Simulation summary

With a thermal average over PBEsol's bands (fitted to HSE06's, with spin-orbit coupling), we obtain for Sc2TeSe2 (space group Immm) a m*h,cond (HSE06 bands) of 0.255 m0.
With a thermal average over PBEsol's bands (fitted to HSE06's, with spin-orbit coupling), we obtain for MgTe (space group F-43m) a m*h,cond (HSE06 bands) of 0.901 m0.
With a thermal average over PBEsol's bands (fitted to HSE06's, with spin-orbit coupling), we obtain for Al2GeSe (space group I-42d) a m*h,cond (HSE06 bands) of 0.637 m0.
With a thermal average over PBEsol's bands (fitted to HSE06's, with spin-orbit coupling), we obtain for Mg3SbN (space group Pm-3m) (carriers: holes) a m*h,cond (HSE06 bands) of 0.349 m0.